DFT results

C18H18N2O6 (space group P-1); r2SCAN+rVV10; electron mass 3° off the a-axis: 1.0 m_e; electron effective mass at 5° from the normal to the ac plane: 9.6 m_e
Li4BiCuO6 (space group C2); r2SCAN; me*[010]: 7.2 m_e; electron mass 4° off the a-axis: 9.5 m_e; effective mass of electrons at an angle of 4° to the normal of the ab plane: 38 m_e
C16H30N2O4 (space group C2); r2SCAN+rVV10; effective electron mass at 26° to the [10−1] direction: 0.95 m_e; effective electron mass at 34° to the [101] direction: 1.6 m_e; me*[010]: 3.2 m_e
C4H11N9O8 (space group P-1); r2SCAN+rVV10; electron mass 8° off the a-axis: 20 m_e; effective electron mass at 9° to the [011] direction: 40 m_e
Rb3Nb2Br9 (space group P6_3/mmc); r2SCAN+rVV10; effective mass of electrons in the (001) plane: 26 m_e; effective mass of electrons along the crystallographic c axis: 9.1 m_e
NaNiPdO4 (space group Imma); r2SCAN+U; conduction-band effective mass along a: 1.4 m_e; me*[010]: 5.1 m_e; effective mass of electrons along the crystallographic c axis: 9.7 m_e
Fr2PBr5 (space group I4mm); r2SCAN+rVV10; effective mass of electrons in the (001) plane: 0.64 m_e; effective mass of electrons along the crystallographic c axis: 1.2 m_e
Li4PbPdO6 (space group C2); r2SCAN; effective electron mass at 7° to the [101] direction: 0.83 m_e; me*[010]: 2.1 m_e; effective electron mass at 5° to the [10−1] direction: 8.6 m_e
CsRbPtF6 (space group P-31c); r2SCAN; effective mass of electrons in the (001) plane: 18 m_e; effective mass of electrons along the crystallographic c axis: 14 m_e
KAgZrSeS2 (space group P2_1/m); r2SCAN; me*[010]: 0.47 m_e; effective electron mass at 5° to the a* axis: 1.4 m_e; conduction-band effective mass at 5° from the c axis: 4.5 m_e
KBeAs (space group Pnma); r2SCAN; me*[010]: 0.53 m_e; conduction-band effective mass along a: 1.2 m_e; effective mass of electrons along the crystallographic c axis: 3.1 m_e
KMnHP3O10 (space group P-1); r2SCAN+U; me* along [1−11]: 1.4 m_e; effective electron mass at 20° to the [1−1−1] direction: 22 m_e